First-principles data

According to r²SCAN, pyrochlore Gd₂Mo₂O₇ (remark: the magnetic order is undecided) has a magnetic moment of 18.00 μB/formula unit.

At the PBE+U level, Ba₂MnFeO₅ [Fmmm, No. 69] (remark: another spin order may be lower) shows a magnetic moment of 0.78 μB per formula unit.

According to r²SCAN, La₂Pd₂In [P4/mbm, No. 127] has a total moment μ_tot of 0.00 μB per formula unit.

According to r²SCAN, Co₆Pt₂SiGe₃ [P3m1, No. 156] (remark: another spin order may be lower) has a magnetic moment of 4.96 μB/formula unit.

According to r²SCAN, Mn3Co4Ge [I4/mmm] has a magnetic moment of 13.02 μB per formula unit.

At the r²SCAN level, Li₃BaMg [I4mm, No. 107] shows a magnetic moment of 0.00 μB per formula unit.

According to r²SCAN, HgCr₂Se₃S [Imm2, No. 44] has a magnetic moment of 6.00 μB/formula unit.

At the r²SCAN level, CuTaO₃ [C2/m, No. 12] shows a total magnetic moment per formula unit of 0.00 μB.